Computed values

[r2SCAN+rVV10] amorphous Sn37In27Si22Ga14 oxide (remark: a learned potential made the glass): mass per unit volume = 5.55 g/cm3
[DFT-r2SCAN] BaZn2GeSn (I4mm): theoretical density = 6.416 g/cm3, mean nearest-neighbor separation = 2.841 Å, a-axis lattice constant = 4.679 Å, lattice constant c = 10.86 Å, average distance from the Ge site to its 5 nearest neighbors = 2.672 Å
[DFT-r2SCAN] Zr6FeGa2 (P-62m): theoretical density = 6.88 g/cm3, formation energy with respect to competing phases = 40 meV per atom, crystal binding energy relative to isolated atoms = 5.29 eV/atom, Fermi-level density of states = 0.94 per eV per atom
[r2SCAN+rVV10] La3As4 (Fdd2): theoretical density = 6.30 g/cm3, formation energy with respect to competing phases = 140 meV per atom, crystal binding energy relative to isolated atoms = 5.01 eV/atom, Fermi-level density of states = 0.66 per eV per atom
[DFT-r2SCAN] orthorhombic lanthanum scandium oxide: theoretical density = 5.79 g/cm3, formation energy with respect to competing phases = -62 meV per atom, crystal binding energy relative to isolated atoms = 7.12 eV/atom; vs measured: density 5.786 g/cm³ (perovskite, from unit-cell volume)
[r2SCAN+rVV10] ScTi2N2 (Immm): theoretical density = 4.58 g/cm3, formation energy with respect to competing phases = 52 meV per atom, crystal binding energy relative to isolated atoms = 6.48 eV/atom, Fermi-level density of states = 0.51 per eV per atom
[DFT-r2SCAN] BaNi10P6 (Cmce): theoretical density = 6.74 g/cm3
[r2SCAN+rVV10] Si26.8Al12.4Ca2.1O28.2N30.6 glass (remark: a learned potential made the glass): mass per unit volume = 2.89 g/cm3
[DFT-HSE06] Ag15CuBe8Ge8O32 (I-4): theoretical density = 6.28 g/cm3, formation energy with respect to competing phases = 43 meV per atom
[DFT-r2SCAN] Zr6CrBi2 (P-62m): theoretical density = 8.22 g/cm3
[DFT-r2SCAN] Sr2Mg3S5 (C2/m): theoretical density = 3.09 g/cm3, formation energy with respect to competing phases = 68 meV per atom, crystal binding energy relative to isolated atoms = 4.27 eV/atom
[r2SCAN+U] Sr4Cu2O7 (P2_1/c): theoretical density = 5.43 g/cm3, formation energy with respect to competing phases = -1 meV per atom
[DFT-r2SCAN] D03 Fe3Ga: theoretical density = 8.11 g/cm3, formation energy with respect to competing phases = 66 meV per atom, crystal binding energy relative to isolated atoms = 4.27 eV/atom, Fermi-level density of states = 1.19 per eV per atom
[DFT-r2SCAN] Y2AlTeSeBr3Cl2 (Pcc2): theoretical density = 3.51 g/cm3, formation energy with respect to competing phases = 39 meV per atom, crystal binding energy relative to isolated atoms = 4.21 eV/atom
[r2SCAN+rVV10] amorphous Si40Al31Hf29 oxynitride with 39% N (remark: a learned potential made the glass): mass per unit volume = 5.29 g/cm3
[DFT-r2SCAN] magnesium-zinc-gold glass (70 at.% Mg, 27 at.% Zn and 3 at.% Au) (remark: a learned potential made the glass): mass per unit volume = 3.38 g/cm3
[DFT-r2SCAN] Ba2HfOS3 (Cmcm): theoretical density = 5.47 g/cm3, formation energy with respect to competing phases = 0 meV per atom, crystal binding energy relative to isolated atoms = 5.80 eV/atom
[r2SCAN+rVV10] amorphous Al78P12Si10 oxide (remark: a learned potential made the glass): mass per unit volume = 2.90 g/cm3
[DFT-r2SCAN] amorphous Co64Al18P18 (remark: a learned potential made the glass): density (d) = 7.047 g/cm3, mean coordination number ⟨r⟩ = 11.995, mean bond length ⟨d⟩ = 2.517 Å, per-atom formation energy = -0.222 eV/atom
[DFT-r2SCAN] Ta3Ir2PtAl2Sb (I-4m2): theoretical density = 12.79 g/cm3, formation energy with respect to competing phases = 18 meV per atom, crystal binding energy relative to isolated atoms = 6.64 eV/atom
[r2SCAN+rVV10] GaHF4 (Imma): theoretical density = 4.43 g/cm3, formation energy with respect to competing phases = 107 meV per atom, crystal binding energy relative to isolated atoms = 3.90 eV/atom
[DFT-r2SCAN] BaCuGe (P-6m2): theoretical density = 5.83 g/cm3, formation energy with respect to competing phases = 67 meV per atom, crystal binding energy relative to isolated atoms = 3.68 eV/atom, Fermi-level density of states = 0.70 per eV per atom
[a learned potential] Si26.1Al11.7O47.3N14.9 glass: mass per unit volume = 2.614 g/cm3, atom density = 78.178 atoms/nm³, mean cation co-ordination number = 4.053
[DFT-HSE06] Mg8PtMo15O56 (P1): theoretical density = 3.43 g/cm3